First-principles data

According to r2SCAN, the 193Ir Mössbauer spectrum of Cr$_{5}$Ir$_{6}$Al (space group Immm) has a site-averaged isomer shift δ$_{IS}$ (rel. to Ir metal) of 0.82 mm/s. According to r2SCAN, the 193Ir Mössbauer spectrum of Hf2Ir3Al9 (space group Cmcm) has a site-averaged isomer shift δ$_{IS}$ (rel. to Ir metal) of 0.41 mm/s. According to r2SCAN, the 193Ir Mössbauer spectrum of Rh$_{4}$Ir$_{5}$Pt (space group C2/m) has a site-averaged isomer shift δ$_{IS}$ (rel. to Ir metal) of 0.30 mm/s.